First-principles data

Crystal; Symmetry; Theory; Result
CdInGaSe₄; No. 82; PBEsol; volume of the conventional unit cell (14 atoms) 370.1 Å³
La₆WO₁₂; No. 148; PBEsol; "cell volume (hexagonal axes, 57 atoms) 891.5 Å³; volume per atom 15.64 Å³"
Hg3CrO5; Pca21; r²SCAN+U; "volume of the conventional unit cell 1136 Å³; number of formula units Z 8; volume per atom 15.78 Å³"
Ti₂MnCo₃; No. 51; PBE; cell volume (12 atoms) 153.5 Å³
Mg2Ni3Ge; R-3m; r2SCAN; "cell volume (hexagonal axes) 241.9 Å³; number of atoms in the cell 18"
U₃Ni₃Sb₄; No. 220; r²SCAN+rVV10; "unit cell volume 828.0 Å³; number of formula units Z 4"
ScTcAl; No. 74; r2SCAN; "volume of the unit cell (12 atoms) 204.1 Å³; volume per atom 17.01 Å³"
Sr₂TeBr₂; No. 166; LDA; cell volume (hexagonal axes, Z = 3) 512.9 Å³
Rb₂NaAgTiSe₄; No. 21; rVV10; volume of the unit cell (18 atoms) 563.8 Å³
PtCu₃; No. 221; PBE; conventional cell volume (4 atoms) 51.88 Å³
Ba₃Mg₂Cu₂Sb₄; No. 164; r²SCAN+rVV10; "volume of the conventional unit cell 331.5 Å³; number of atoms in the cell 11"
ilmenite-type ZnGeO3; R-3; r2SCAN; "cell volume V (hexagonal axes) 297.3 Å³; number of atoms in the cell 30"
Pt3In; P63/mmc; r2SCAN; cell volume (8 atoms) 130.1 Å³
Ca₃WO₆; No. 148; HSE06; "unit cell volume (hexagonal axes, Z = 6) 838.2 Å³; volume per atom 13.97 Å³"
SmAlO3; Pnma; r²SCANh; "unit cell volume 207.4 Å³; number of formula units Z 4"
CrSCl; No. 62; PBE; unit-cell volume (Z = 4) 244.8 Å³